First-principles data

LaAuZnAl2 (I-4m2); r2SCAN; energy above hull (E_hull) 64 meV per atom; cohesive energy E_c 3.82 eV/atom; D(E_F) 0.36 per eV per atom; γ_band 4.20 mJ/(mol K²); mass density 7.35 g/cm^3; E_form (SOC) -0.632 eV/atom
orthorhombic IrSn2Sr (Cmcm); r2SCAN; energy above hull (E_hull) 0.0 meV per atom; cohesive energy E_c 4.47 eV/atom; D(E_F) 0.43 per eV per atom; γ_band 4.08 mJ/(mol K²); mass density 8.82 g/cm^3; E_form (SOC) -0.598 eV/atom